DFT results

WVSi in F-43m, cubic
functional: PBE+rVV10L
density of states within about 0.2 eV of the Fermi level: 0.811 states/eV per atom
mean Fermi velocity: 3.203 10⁵ m/s
spin polarisation near the Fermi level: -10.00 %
largest spin moment on one atom: 1.040 μB

HfCoLu2O6 in P2_1/c, monoclinic
functional: r2SCAN+U
computed band gap: 3.56 eV

RhSr2SbO6 in P2_1/c, monoclinic
functional: r2SCAN+rVV10
net moment: 0.00 μB per atom

VRbF6 in R-3m, rhombohedral
functional: r2SCAN+rVV10
volume: 14.9 Å³ per atom